{"formula": "Mg2Si", "sg": "Fm-3m", "case": "+3% biaxial strain in the (110) plane", "xc": "r2SCAN", "strain-induced change in total energy [meV per atom]": 15.75, "mean biaxial stress (tension positive) [GPa]": 3.765}
{"formula": "GeO8Zr3", "sg": "I-42m", "case": "P = 4.5 GPa", "xc": "HSE06", "(V − V_0)/V_0 [%]": -1.944}
{"formula": "Al2Ir3Ti", "sg": "P4/mmm", "xc": "r2SCAN", "reflectance at a wavelength of 450 nm [%]": 46, "reflectance at a wavelength of 550 nm [%]": 48, "reflectance at a wavelength of 633 nm [%]": 52, "reflectance at a wavelength of 650 nm [%]": 53}
{"formula": "ThTc4Ge2", "sg": "Cmmm", "xc": "r2SCAN", "electronic density of states N(E_F) with SO coupling [per eV per atom]": 0.52}
{"formula": "CrKP2S7", "sg": "C2", "xc": "r2SCAN", "shortest P–S bond length [Å]": 2.01, "shortest Cr–S bond length [Å]": 2.41, "shortest K–S bond length [Å]": 3.37}
{"formula": "CaO9Zr4", "sg": "C2/m", "case": "electrons", "xc": "r²SCAN+SOC", "S at carrier concentration 1e+18 cm⁻³ and T = 900 K [μV K⁻¹]": -643, "S at carrier concentration 1e+19 cm⁻³ and T = 900 K [μV K⁻¹]": -444, "S at carrier concentration 1e+20 cm⁻³ and T = 900 K [μV K⁻¹]": -247, "S at carrier concentration 1e+21 cm⁻³ and T = 900 K [μV K⁻¹]": -58}
{"formula": "AgCd2SbSe4", "sg": "Cm", "xc": "r2SCAN", "mean atomic volume [Å3/atom]": 28.5}
{"formula": "As2CoNi", "sg": "P-3m1", "xc": "r2SCAN", "avg. Bader charge (Co) [e]": 0.17, "avg. Bader charge (Ni) [e]": 0.15, "avg. Bader charge (As) [e]": -0.16}
{"formula": "I-43d Sc4C3(100) covered by Pm-3m Sr3SnO(100)", "xc": "r²SCAN+rVV10", "shortest film–substrate distance [Å]": 2.13}
{"formula": "Cd4O5Zn", "sg": "I4", "xc": "HSE06", "electronic dielectric constant": 5.08, "RI": 2.25, "linear birefringence": 0.006, "below-gap reflectance": 0.148, "α_el [Å³ per formula unit]": 17.1}
{"formula": "Ga2Mg4Sn3", "sg": "P-1", "case": "119Sn Mössbauer spectrum", "xc": "r2SCAN", "average Mössbauer isomer shift (IS) referenced to CaSnO3 or SnO2 [mm/s]": 2.25}
{"formula": "AgNaO", "sg": "I4/mmm", "xc": "r2SCAN", "specific heat at constant volume at 298 K [J/(g K)]": 0.444}
{"formula": "amorphous Al2O3", "case": "Br on O's site, mean over sites", "xc": "HSE06", "remark": "this method failed its lab check; a learned potential made the glass; only 2 of 6 sites gave a value", "U_eff (q = 0) [eV]": -0.74}
{"formula": "C14H9F3N3", "sg": "P-1", "xc": "r²SCAN+rVV10", "mean Bader atomic volume of carbon [Å³]": 9.9, "mean Bader atomic volume of hydrogen [Å³]": 6.4, "mean Bader atomic volume of nitrogen [Å³]": 13.4, "mean Bader atomic volume of fluorine [Å³]": 15.2}
{"formula": "B2NiY", "sg": "Amm2", "case": "P = 4 GPa", "xc": "HISS", "mean atomic volume [Å3/atom]": 13.1}
{"formula": "Ag17Sr2", "sg": "R-3m", "xc": "r2SCAN", "4d-projected electron count per Ag site in the occupied bands": 9.9, "mean energy of the filled silver 4d states measured from the Fermi level [eV]": -4.84}
{"formula": "TaWSiC3", "sg": "P3m1", "xc": "HISS", "mean atomic volume [Å3/atom]": 12.2}
{"formula": "ZnAs2O4", "sg": "P21/c", "case": "F on O's site, site 4e at 0.5 0.24 0.69", "xc": "r²SCAN+rVV10 with HSE06 band edges", "ZPL energy for hole capture by the 0 charge state [eV]": 3.06, "reorganization energy for hole capture by the q = 0 defect [eV]": 1.27, "⟨ħω⟩ (h⁺ capture, initial q = 0) [meV]": 51, "lower-bound estimate of the Huang–Rhys parameter S for hole trapping in charge state 0": 24.6, "crossing-point barrier for nonradiative multiphonon hole capture by the center in charge state 0 [eV]": 0.64, "photoluminescence peak energy for radiative recombination of a valence-band hole with the defect in charge state 0 [eV]": 1.80}
{"formula": "Cs2I4InNa", "sg": "P2/m", "xc": "r²SCAN+rVV10", "E_above_hull [meV per atom]": 67, "E_coh [eV/atom]": 2.73, "crystal density [g/cm^3]": 4.11, "ΔH_f (incl. SOC) [eV/atom]": -1.318}
{"formula": "As2SO6", "sg": "P21212", "case": "interstitial Cu", "xc": "r²SCAN+rVV10 with HSE06 band edges", "(2+/+) level relative to the valence band maximum [eV]": 1.30, "(2+/+) level's depth below the conduction band minimum [eV]": 4.49, "(+/0) level relative to the valence band maximum [eV]": 3.21, "(+/0) level's depth below the conduction band minimum [eV]": 2.59, "(0/-) level relative to the valence band maximum [eV]": 3.48, "(0/-) level's depth below the conduction band minimum [eV]": 2.31}
{"formula": "Al2C3N6", "sg": "R-3c", "case": "substitutional oxygen impurity at the nitrogen site", "xc": "DD-RSH-CAM", "remark": "further charges may be stable", "(+/0) level relative to the valence band maximum [eV]": 3.76, "(+/0) level's depth below the conduction band minimum [eV]": 1.79, "(0/-) level relative to the valence band maximum [eV]": 3.81, "(0/-) level's depth below the conduction band minimum [eV]": 1.74}
{"formula": "Pt2Se6Sn", "sg": "C2/m", "xc": "r²SCAN+rVV10", "rms vibrational amplitude of Se in the a direction at 298 K [Å]": 0.096, "rms displacement of Se along the b axis at 298 K [Å]": 0.084, "rms thermal displacement of Se atoms parallel to c at 298 K [Å]": 0.091}
{"formula": "AgPd6Ta", "sg": "P4/mmm", "xc": "r2SCAN", "⟨ε_2^inter⟩ (800–2500 nm)": 20}
{"formula": "Ir5P2Y2", "sg": "P4/mmm", "xc": "r2SCAN", "a-axis length [Å]": 4.089, "c-axis lattice parameter [Å]": 8.701}
{"formula": "Rh2TeSeBr2", "sg": "Cm", "xc": "r²SCAN+rVV10 shifted to the HSE06 gap", "calculated excess of the optical onset over the energy gap [eV]": 0.23, "photon energy hν at the 10 per micron onset of direct absorption [eV]": 2.18, "α_dir(589 nm) [per μm]": 6.2, "theoretical maximum power conversion efficiency of a 0.5 μm thick solar cell from direct absorption [%]": 23.9}
{"formula": "Ruddlesden-Popper O4Sr2Zr", "xc": "r2SCAN", "formation energy from the elements [eV/atom]": -3.38}
{"formula": "AlB2P3", "sg": "P3m1", "xc": "PBEsol", "remark": "without LO-TO splitting", "maximum zone-center phonon frequency (no LO-TO splitting) [cm⁻¹]": 748}
{"formula": "copper gallium telluride", "sg": "P-4m2", "experiment": "CuGaTe2 (chalcopyrite, I-42d): band gap = 1.23 eV", "xc": "B1WC", "calculated band-gap energy [eV]": 0.75}
{"formula": "Ba2Cu2AsSbF2", "sg": "P4mm", "case": "+1.2% biaxial strain in the (001) plane", "xc": "PBEsol", "mean atomic volume [Å3/atom]": 21.2}
{"formula": "InS2Ti", "sg": "C2/m", "xc": "r2SCAN", "abs(C_Q) for Ti [MHz]": 12.0, "maximum titanium nuclear quadrupole resonance (NQR) frequency [MHz]": 2.56, "main component V_zz of the EFG tensor at S [×10²¹ V/m²]": 1.12, "EFG asymmetry (S)": 0.81, "abs(C_Q) for S [MHz]": 1.87, "maximum sulfur nuclear quadrupole resonance (NQR) frequency [MHz]": 1.03}
{"formula": "Ag5MgO6Sb", "sg": "P-31c", "case": "at a temperature of 600 K", "xc": "r2SCAN", "κ_ph ∥ a [W/mK]": 1.1, "b-axis lattice thermal conductivity [W/mK]": 1.1, "lattice part of the thermal conductivity along c [W/mK]": 1.8}
{"formula": "Ba2Ni3Fe8Sb2O22", "sg": "C2/m", "xc": "r²SCAN+U", "m_h* (∥ a) [mₑ]": 0.61, "hole effective mass along the b axis [mₑ]": 5.4}